{"compound": "Na3Ce2MgS6", "space_group": "C2/m", "method": "HSE06", "size of the largest magnetic moment inside any cerium atomic sphere [μB]": 0.63}